Crystal	Space group	Functional	Result
Cu2Co3O8	P-1, No. 2	r2SCAN+U	elastic constant (C45) -3.3 GPa; elastic constant (C46) 4.0 GPa; elastic constant (C56) -1.6 GPa
C11b TaNi2	-	r2SCAN	elastic constant (C11) 302 GPa; elastic constant (C12) 235 GPa; elastic constant (C13) 155 GPa; elastic constant (C33) 418 GPa; elastic constant (C44) 89.8 GPa; elastic constant (C66) 151 GPa
AgBi6O4(AsO4)4	P-1, No. 2	r2SCAN	elastic constant (C45) 7.4 GPa; elastic constant (C46) 3.3 GPa; elastic constant (C56) 8.9 GPa
AgP4N7	Pmn2_1, No. 31	r2SCAN	elastic constant (C44) 71.7 GPa; elastic constant (C55) 65.5 GPa; elastic constant (C66) 46.7 GPa
ordered Mg0.125Zn0.875O	P3m1, No. 156	r2SCAN	elastic constant (C11) 208 GPa; elastic constant (C12) 125 GPa; elastic constant (C13) 110 GPa; elastic constant (C33) 213 GPa; elastic constant (C44) 39.8 GPa; elastic constant (C14) -0.2 GPa
BaNiTeO6	P312, No. 149	r2SCAN+U	elastic constant (C11) 213 GPa; elastic constant (C12) 89.1 GPa; elastic constant (C13) 59.5 GPa; elastic constant (C33) 141 GPa; elastic constant (C44) 38.4 GPa; elastic constant (C15) -17.4 GPa
Sr2Zn2Ga3	C2/m, No. 12	r2SCAN	elastic constant (C44) 23.0 GPa; elastic constant (C55) 14.9 GPa; elastic constant (C66) 17.8 GPa; elastic constant (C15) -7.9 GPa; elastic constant (C25) 1.3 GPa; elastic constant (C35) 0.1 GPa
NbRh3Zn2	Cmmm, No. 65	r2SCAN	elastic constant (C44) 96.9 GPa; elastic constant (C55) 93.2 GPa; elastic constant (C66) 42.7 GPa
TaW2Mo	Immm	r2SCAN	elastic constant (C11) 492 GPa; elastic constant (C12) 176 GPa; elastic constant (C13) 172 GPa; elastic constant (C22) 454 GPa; elastic constant (C23) 223 GPa; elastic constant (C33) 437 GPa
FeCr(PO4)2	R3, No. 146	r2SCAN+U	elastic constant (C15) -0.7 GPa
C8H20Br2CoO6	P-1, No. 2	r2SCAN+rVV10	elastic constant (C24) 2.1 GPa; elastic constant (C25) 2.7 GPa; elastic constant (C26) 10.0 GPa; elastic constant (C34) -1.0 GPa; elastic constant (C35) -1.5 GPa; elastic constant (C36) 1.4 GPa